Computed values

K2ZnCl4 (Pna21) | r²SCAN+rVV10 | conventional cell volume (Z = 4) 768.0 Å³
CsCl-type RuGa | HSE06 hybrid DFT | unit cell volume (2 atoms) 26.78 Å³